Computed values

Zr6CoZn [I4/mmm] | r2SCAN | permittivity at 633 nm (ε1) -4.4 | permittivity at 633 nm (ε2) 23
Ba-Mg-Au-Ga compound Ba3Mg2Au4Ga2 [P-3m1] | r2SCAN | permittivity at 633 nm (ε1) -8.4 | permittivity at 633 nm (ε2) 17
Mn-Rh-Zn compound MnRh4Zn3 [Pmmm] | r2SCAN | permittivity at 633 nm (ε1) -1.6 | permittivity at 633 nm (ε2) 17